{"compound": "Rb2TlTiI6", "space_group": "P-1", "method": "r²SCAN+U+rVV10", "volume of the conventional unit cell (Z = 1) [Å³]": 428.8}
{"compound": "Ti3Mn4Al", "space_group": "P4/mmm", "method": "r2SCAN meta-GGA", "volume of the conventional unit cell (Z = 1) [Å³]": 114.8}
{"compound": "Rh", "space_group": "R-3m", "method": "DFT (PBEsol)", "volume of the conventional unit cell (hexagonal axes, 9 atoms) [Å³]": 121.7, "volume per atom [Å³]": 13.53}
{"compound": "GeCSi10", "space_group": "Cm", "method": "DFT-LDA", "volume of the conventional unit cell (Z = 2) [Å³]": 427.7}
{"compound": "PbSnS2", "space_group": "R-3m", "method": "r2SCAN meta-GGA", "volume of the conventional unit cell (hexagonal axes, 12 atoms) [Å³]": 305.2}
{"compound": "HfTi4NbN6", "space_group": "P4/mmm", "method": "DFT (PBEsol)", "volume of the conventional unit cell (12 atoms) [Å³]": 119.2}
{"compound": "Eu2GeB2O8", "space_group": "Pbcn", "method": "r2SCAN meta-GGA", "volume of the conventional unit cell (Z = 4) [Å³]": 567.3}
{"compound": "TiC", "space_group": "P63mc", "method": "PET-OMAD-S (machine-learned potential)", "volume of the conventional unit cell [Å³]": 130.5, "number of formula units Z": 6}